MgRuSi2 in Cmcm / DFT-r2SCAN / density of states at the Fermi level: 0.16 per eV per atom
tetragonal Ti2TaMo3 (110) surface in P4mm, no. 99, film 8.9 angstroms in thickness / DFT-PBEsol / theoretical Eg: 0.00 eV
cubic HfAuCuAl in F-43m, no. 216 / DFT-r2SCAN / DOS within ~0.2 eV of EF: 0.299 states/eV per atom / average vF: 7.722 10⁵ m/s / intraband plasma frequency ωp (isotropic average): 5.578 eV / ρ0λ averaged over transport directions: 13.25 10⁻¹⁶ Ω m²
ScNiRu2B in P4/mmm / DFT-r2SCAN / V/N: 12.9 Å³/atom
orthorhombic HfPdAu2 in Pmmn, no. 59 / DFT-r2SCAN / magnetization M: 0.00 μ_B/atom
tetragonal Rb2MnBr5 in I4mm, no. 107 / r²SCAN+U+rVV10 / in-plane (ab) hole effective mass: 1.8 m_0 / hole eff. mass (c direction): 1.5 m_0
tetragonal MgVRu2 in P4/mmm, no. 123 / DFT-r2SCAN / absorption cross section per unit volume of a small sphere in water from 400 to 700 nm: 8.2 μm²/μm³ / absorption cross section per unit volume of a small sphere in water from 700 to 1350 nm: 4.3 μm²/μm³
orthorhombic Y3ZnC in Pnma, no. 62 / DFT-r2SCAN / elastic constant C44: 36.3 GPa / elastic constant C55: 48.7 GPa / elastic constant C66: 54.6 GPa
tetragonal KNaSmNbO5 in P4/nmm, no. 129 / DFT-r2SCAN / energy separation ΔE to the next valence band: 0.40 eV
CePtSn in Pnma / DFT-r2SCAN (remark: metallic, and in good metals electrons carry most of the heat) / bulk/shear modulus ratio: 2.56 / P-wave velocity VP: 3.76 km/s / transverse speed of sound: 1.91 km/s / average elastic wave velocity vm: 2.14 km/s / Debye temp.: 223 K / theoretical minimum κL: 0.52 W/mK
Hf5Ga3 contact to GaN (0001) / r²SCAN with HSE06 band edges (remark: this method failed its lab check) / barrier height ΦBn: 0.66 eV / barrier height ΦBp: 2.49 eV
tetragonal RuIr2Zn in P4/mmm, no. 123 / DFT-r2SCAN / resistivity × MFP, worst axis: 10.1 ×10⁻¹⁶ Ω m²